Computed values

Calculations on wurtzite HgSe with r2SCAN+rVV10 yield a volume-normalised absorption cross-section of a small spherical particle in water over 400–700 nm of 7.8 μm²/μm³ and a volume-normalised absorption cross-section of a small spherical particle in water over 700–1350 nm of 3.0 μm²/μm³.

With DFT-r2SCAN, we obtain for the Y-Pt-Au compound Y2PtAu (Fm-3m) a volume-normalised absorption cross-section of a small spherical particle in water over 400–700 nm of 30 μm²/μm³ and a volume-normalised absorption cross-section of a small spherical particle in water over 700–1350 nm of 6.8 μm²/μm³.